Formula & Space group & Method & Result \\
\hline
HLaRuSi & P4/nmm & DFT (r2SCAN) & unit cell volume 136.5 Å³; number of atoms in the cell 8 \\
CoIrLa & Imma & hybrid DFT (HSE06) & unit cell volume (12 atoms) 206.3 Å³ \\
Mg$_2$PaTe$_6$Tl$_3$ & C2/m & r2SCAN+rVV10 & unit cell volume (24 atoms) 776.6 Å³ \\
InLa$_2$ & P6$_3$/mmc & PET-OMAD-S (machine-learned potential) & unit cell volume 184.9 Å³; number of formula units Z 2 \\
AlN$_3$Sc$_2$ & C2/m & r2SCAN+rVV10 & unit cell volume (24 atoms) 248.7 Å³ \\
Cd$_3$MgS$_4$ & Pmn2$_1$ & hybrid DFT (HSE06) & unit cell volume 395.7 Å³; number of formula units Z 2 \\
Ga$_6$Se & P-1 & DFT (r2SCAN) & unit cell volume (Z = 6) 915.2 Å³ \\
AlCo$_4$Mn$_3$ & Im-3m & DFT (r2SCAN) & unit cell volume 182.4 Å³; number of formula units Z 2; volume per atom 11.40 Å³ \\
TiTa5C6 & P-3m1 & DFT-PBEsol & unit cell volume (Z = 1) 129.7 Å³ \\
AlMgPt$_6$ & Fm-3m & EAM (force field) & unit cell volume 489.1 Å³; number of formula units Z 4 \\
Cd$_2$Hg$_2$Te$_5$Zn & R3m & DFT-PBEsol & unit cell volume (hexagonal axes) 992.9 Å³; number of formula units Z 3; volume per atom 33.10 Å³ \\
ordered Ge$_{0.7}$Si$_{0.3}$ & R3m & DFT (LDA) & unit cell volume (hexagonal axes) 632.3 Å³; number of atoms in the cell 30 \\